Calculated properties

1T-TiSe₂ [P-3m1, #164]
functional: rev-vdW-DF2
unit cell volume (3 atoms): 64.18 Å³

C₃H₄N₉O₃Rb [P-1, #2]
functional: r²SCAN+rVV10
unit cell volume: 910.4 Å³
number of formula units Z: 4

ZrTiS₄ [P2₁/m, #11]
functional: MACE-MPA-0+D3(BJ) (machine-learned potential)
unit cell volume: 222.4 Å³
number of atoms in the cell: 12

Li₂PtGe₂ [I4₁/amd, #141]
functional: DFT-r2SCAN
unit cell volume: 317.8 Å³
number of formula units Z: 4

MgZn4O5 [I4/m]
functional: DFT-r2SCAN
unit cell volume (20 atoms): 192.7 Å³

SrNiZnAl₂ [I4mm, #107]
functional: DFT-PBEsol
unit cell volume: 188.1 Å³
number of atoms in the cell: 10

Ir₃Zn [R-3m, #166]
functional: DFT-r2SCAN
unit cell volume (hexagonal axes): 168.4 Å³
number of formula units Z: 3
volume per atom: 14.03 Å³

B19 MoIr [Pmma, #51]
functional: DFT-r2SCAN
unit cell volume (4 atoms): 59.17 Å³

Na₃Ag₂Cl₅ [C2/m, #12]
functional: DFT-PBE
unit cell volume: 451.2 Å³
number of formula units Z: 2

Sr₂CoRu₃Si₄ [P-4m2, #115]
functional: DFT-r2SCAN
unit cell volume: 178.8 Å³
number of formula units Z: 1
volume per atom: 17.88 Å³

CdSn₄S₅ [I4/mmm, #139]
functional: DFT-PBE
unit cell volume (Z = 2): 500.6 Å³
volume per atom: 25.03 Å³

Sr3LuInO6 [R-3c]
functional: DFT-r2SCAN
unit cell volume (hexagonal axes, Z = 6): 988.0 Å³

Ba2Mn4Pb3Ge [Amm2]
functional: DFT-PBEsol
remark: not the ground state
unit cell volume (20 atoms): 500.1 Å³
volume per atom: 25.01 Å³

UTa₂O₈ [C2/m, #12]
functional: DFT-r2SCAN
unit cell volume (Z = 2): 269.1 Å³
volume per atom: 12.23 Å³

ScW₂B₄ [Immm, #71]
functional: DFT-PBEsol
unit cell volume: 137.9 Å³
number of atoms in the cell: 14

InGaAs2 [Cmmm]
functional: WC
unit cell volume: 431.6 Å³
number of formula units Z: 4
volume per atom: 26.98 Å³

zinc-blende AlP [F-43m, #216]
functional: DFT-PBEsol
unit cell volume: 163.4 Å³
number of formula units Z: 4

BaMgPd₂ [R-3m, #166]
functional: DFT-r2SCAN
unit cell volume (hexagonal axes): 302.1 Å³
number of formula units Z: 3

HfVSn₃S₁₀ [P3m1, #156]
functional: rev-vdW-DF2
unit cell volume (Z = 1): 325.0 Å³
volume per atom: 21.66 Å³

Ba₈PtAu₃ [C222, #21]
functional: DFT-r2SCAN
unit cell volume: 1174 Å³
number of formula units Z: 2
volume per atom: 48.92 Å³

FeOCl-type TiNI
functional: PBE+D3(BJ)
unit cell volume: 122.6 Å³
number of atoms in the cell: 6

Sc₃Ag₂Al [P-3m1, #164]
functional: DFT-r2SCAN
unit cell volume (Z = 1): 118.9 Å³
volume per atom: 19.82 Å³

Y2NiMg [P4/mmm]
functional: MACE-MPA-0 (machine-learned potential)
unit cell volume (Z = 1): 94.25 Å³
volume per atom: 23.56 Å³

BaAg₂SnS₂Se₂ [C2, #5]
functional: PET-OMAD-S (machine-learned potential)
unit cell volume (16 atoms): 411.5 Å³